AgPd8Se2 in Cm / r2SCAN / density of states at the Fermi level 0.53 per eV per atom